{"formula": "SiSn", "sg": "R3̄m, rhombohedral", "xc": "DFT (PBEsol)", "conventional cell volume (hexagonal axes) [Å³]": 320.3, "number of formula units Z": 6, "volume per atom [Å³]": 26.69}
{"formula": "Ba₄CuAuAs₂", "sg": "P4/mmm, tetragonal", "xc": "HSE06 hybrid DFT", "conventional cell volume [Å³]": 252.8, "number of formula units Z": 1}
{"formula": "columbium carbide (NbC)", "sg": "F4̄3m, cubic", "xc": "DFT (PBEsol)", "conventional cell volume [Å³]": 110.6, "number of formula units Z": 4}
{"formula": "Sc₄C₃", "sg": "I4̄3d, cubic", "xc": "HSE06 hybrid DFT", "conventional cell volume (Z = 4) [Å³]": 372.4, "volume per atom [Å³]": 13.30}
{"formula": "HfMoRu", "sg": "P3̄m1, trigonal", "xc": "r2SCAN meta-GGA", "conventional cell volume [Å³]": 98.40, "number of formula units Z": 2}
{"formula": "In₂WO₆", "sg": "P4₂/mnm, tetragonal", "xc": "r2SCAN meta-GGA", "conventional cell volume [Å³]": 221.9, "number of atoms in the cell": 18, "volume per atom [Å³]": 12.33}
{"formula": "delafossite CuCoO₂", "sg": "R3̄m, rhombohedral", "xc": "PET-OMAD-S (machine-learned potential)", "conventional cell volume (hexagonal axes) [Å³]": 115.6, "number of formula units Z": 3, "volume per atom [Å³]": 9.631}
{"formula": "ErZrRuIr", "sg": "F-43m", "xc": "HSE06 hybrid DFT", "conventional cell volume (16 atoms) [Å³]": 289.0}